DFT results

crystal, symmetry, system, functional, remark, result
Rb2CoO3, Cmcm, -, r2SCAN+U, -, theoretical direct gap Eg^dir 1.04 eV
NiCuSn, I4mm, -, PBEsol, without LO-TO splitting, maximum zone-center phonon frequency (no LO-TO splitting) 222 cm^-1
Sc3Os3BeSi2, P-62m, -, r2SCAN, -, D_calc 9.58 g/cm^3; energy of cohesion 6.21 eV atom⁻¹; N(EF) 0.669 per eV per atom
LuWRe, Imma, -, PBEsol with the coupling to phonons, -, linear specific heat coefficient 4.77 mJ/(mol K²)
Ba₂MnSbO₆, I4/mmm, "double counting: following, kelvin: 600", "PBEsol+DMFT at 600 K, paramagnetic", -, paramagnetic DFT+DMFT gap 1.3 eV; largest dynamically screened local magnetic moment along a single axis in the paramagnetic phase (DMFT) 3.9 μ_B; largest unscreened (instantaneous) local moment along one axis within DMFT 3.99 μ_B
ZrWN, P3m1, on the lattice of TiWN, PBEsol, -, electrical resistivity at 300 K 13.0 μΩ cm
Zr2N2Se, P63/mmc, -, r2SCAN, without LO-TO splitting, maximum zone-center phonon frequency (no LO-TO splitting) 647 cm^-1
CdCl2, P-4m2, "sheet, 2 layers", PBE+D3(BJ), doubtful: the cell may not be fully relaxed, cleavage energy Ecl 0.19 J/m^2